Simulation summary

With DFT (PBEsol), we obtain for ZrSn₃S₄Te₄ in C2 a cell volume V (24 atoms) of 653.1 Å³ and a volume per atom of 27.21 Å³.
Calculations on Y2OS2 in Ibam with SevenNet-0 (machine-learned potential) yield a cell volume (Z = 4) of 395.9 Å³.
Calculations on stannite Cu₂CdGeSe₄ with DFT (r2SCAN) yield a cell volume V (16 atoms) of 369.9 Å³.
With DFT-LDA, we obtain for YIrP2 in I-4m2 a volume of the conventional unit cell (8 atoms) of 140.2 Å³.
Calculations on Al₄P₃N in P-43m with DFT-LDA yield a volume of the unit cell (8 atoms) of 135.7 Å³ and a volume per atom of 16.97 Å³.
Calculations on PbCo₂F₆ in P-31m with DFT (PBEsol) yield a unit cell volume of 128.3 Å³ and a number of atoms in the cell of 9.
With optPBE-vdW, we obtain for LaCoAl₄Ge₂ in R-3m a cell volume (hexagonal axes, Z = 3) of 476.1 Å³.
With DFT (r2SCAN), we obtain for LaCuSn in P63/mmc a conventional cell volume (Z = 2) of 151.1 Å³.